Calculated properties

GeTe (R-3m, no. 166)
functional: r2SCANh
calculated least direct gap: 0.74 eV
density: 5.42 g/cm³
observed: GeTe (rhombohedral, low-temperature, R3m): density 6.2 g/cm³ (experimental density)